Calculated properties

Ba2SrS3 (space group P-3m1, trigonal) was studied in PET-OMAD-S (machine-learned potential), where its volume per atom equals 30.1 Å³/atom.

Ba2GaNbO6 (space group Fm-3m, cubic) was studied in HSE06, where its volume per atom equals 13.0 Å³/atom.